Crystal & Space group & Case & Method & Band gap in PBEsol [eV] \\
\hline
Cs$_{11}$Sb$_3$O$_{13}$ & No. 1 & compare: mixture & PBEsol & 0.99 \\
Zr$_8$SnSi$_7$ & No. 2 & compare: mixture & PBEsol & 0.00 \\